With r2SCAN+rVV10, we obtain for Rb3BS3 [P21/c] a vibrational Helmholtz free energy at 50 K of 38 meV/atom, a vibrational Helmholtz free energy at 100 K of 32 meV/atom, a vibrational Helmholtz free energy at 200 K of 7 meV/atom, a vibrational Helmholtz free energy at 298 K of -27 meV/atom, a vibrational Helmholtz free energy at 600 K of -173 meV/atom and a vibrational Helmholtz free energy at 1000 K of -424 meV/atom.

Calculations on FeS2O6 [P-1] with r2SCAN+U yield a vibrational Helmholtz free energy at 50 K of 88 meV/atom, a vibrational Helmholtz free energy at 100 K of 86 meV/atom, a vibrational Helmholtz free energy at 200 K of 76 meV/atom, a vibrational Helmholtz free energy at 298 K of 60 meV/atom, a vibrational Helmholtz free energy at 600 K of -22 meV/atom and a vibrational Helmholtz free energy at 1000 K of -182 meV/atom.

With r²SCAN, we obtain for Li3Sc(BO3)2 [P21/c] a vibrational Helmholtz free energy at 50 K of 96 meV/atom, a vibrational Helmholtz free energy at 100 K of 95 meV/atom, a vibrational Helmholtz free energy at 200 K of 90 meV/atom, a vibrational Helmholtz free energy at 298 K of 79 meV/atom, a vibrational Helmholtz free energy at 600 K of 14 meV/atom and a vibrational Helmholtz free energy at 1000 K of -123 meV/atom.

Calculations on monoclinic RbAg₃Se₂ [C2/m] with r²SCAN yield a vibrational Helmholtz free energy at 50 K of 14 meV/atom, a vibrational Helmholtz free energy at 100 K of 4 meV/atom, a vibrational Helmholtz free energy at 200 K of -31 meV/atom, a vibrational Helmholtz free energy at 298 K of -78 meV/atom, a vibrational Helmholtz free energy at 600 K of -266 meV/atom and a vibrational Helmholtz free energy at 1000 K of -576 meV/atom.

Calculations on orthorhombic RbDy₂CuSe₄ [Cmcm] with r2SCAN+rVV10 yield a vibrational Helmholtz free energy at 50 K of 22 meV/atom, a vibrational Helmholtz free energy at 100 K of 16 meV/atom, a vibrational Helmholtz free energy at 200 K of -9 meV/atom, a vibrational Helmholtz free energy at 298 K of -46 meV/atom, a vibrational Helmholtz free energy at 600 K of -204 meV/atom and a vibrational Helmholtz free energy at 1000 K of -473 meV/atom.

Calculations on cubic BiRhS [P2₁3] with r²SCAN yield a vibrational Helmholtz free energy at 50 K of 34 meV/atom, a vibrational Helmholtz free energy at 100 K of 31 meV/atom, a vibrational Helmholtz free energy at 200 K of 14 meV/atom, a vibrational Helmholtz free energy at 298 K of -14 meV/atom, a vibrational Helmholtz free energy at 600 K of -142 meV/atom and a vibrational Helmholtz free energy at 1000 K of -370 meV/atom.

Calculations on monoclinic UB₂O₆ [C2/c] with r2SCAN+rVV10 yield a vibrational Helmholtz free energy at 50 K of 103 meV/atom, a vibrational Helmholtz free energy at 100 K of 101 meV/atom, a vibrational Helmholtz free energy at 200 K of 92 meV/atom, a vibrational Helmholtz free energy at 298 K of 77 meV/atom, a vibrational Helmholtz free energy at 600 K of 1 meV/atom and a vibrational Helmholtz free energy at 1000 K of -149 meV/atom.

With r²SCAN, we obtain for LaZn2PN4 [I-42m] a vibrational Helmholtz free energy at 50 K of 75 meV/atom, a vibrational Helmholtz free energy at 100 K of 73 meV/atom, a vibrational Helmholtz free energy at 200 K of 64 meV/atom, a vibrational Helmholtz free energy at 298 K of 48 meV/atom, a vibrational Helmholtz free energy at 600 K of -35 meV/atom and a vibrational Helmholtz free energy at 1000 K of -199 meV/atom.

Calculations on rhombohedral CH₃NH₃F [R3m] with r2SCAN+rVV10 yield a vibrational Helmholtz free energy at 50 K of 246 meV/atom, a vibrational Helmholtz free energy at 100 K of 245 meV/atom, a vibrational Helmholtz free energy at 200 K of 238 meV/atom, a vibrational Helmholtz free energy at 298 K of 228 meV/atom, a vibrational Helmholtz free energy at 600 K of 181 meV/atom and a vibrational Helmholtz free energy at 1000 K of 85 meV/atom.

With r²SCAN, we obtain for tetragonal CuIn₂PS₂ [I-4m2] a vibrational Helmholtz free energy at 50 K of 35 meV/atom, a vibrational Helmholtz free energy at 100 K of 31 meV/atom, a vibrational Helmholtz free energy at 200 K of 11 meV/atom, a vibrational Helmholtz free energy at 298 K of -18 meV/atom, a vibrational Helmholtz free energy at 600 K of -151 meV/atom and a vibrational Helmholtz free energy at 1000 K of -385 meV/atom.

Calculations on monoclinic MnV₃O₈ [Cm] with r2SCAN+U yield a vibrational Helmholtz free energy at 50 K of 71 meV/atom, a vibrational Helmholtz free energy at 100 K of 70 meV/atom, a vibrational Helmholtz free energy at 200 K of 63 meV/atom, a vibrational Helmholtz free energy at 298 K of 48 meV/atom, a vibrational Helmholtz free energy at 600 K of -31 meV/atom and a vibrational Helmholtz free energy at 1000 K of -191 meV/atom.

With r²SCAN, we obtain for tetragonal UOs₂Si₂ [I4/mmm] a vibrational Helmholtz free energy at 50 K of 41 meV/atom, a vibrational Helmholtz free energy at 100 K of 38 meV/atom, a vibrational Helmholtz free energy at 200 K of 21 meV/atom, a vibrational Helmholtz free energy at 298 K of -5 meV/atom, a vibrational Helmholtz free energy at 600 K of -126 meV/atom and a vibrational Helmholtz free energy at 1000 K of -344 meV/atom.